* GePb2Sn2 (Imm2, No. 44): PET-OMAD-S (machine-learned potential) cell volume 695.6 Å³, number of atoms in the cell 20
* La2O5Sr2 (Cmce, No. 64): r2SCAN unit cell volume 574.2 Å³, number of formula units Z 4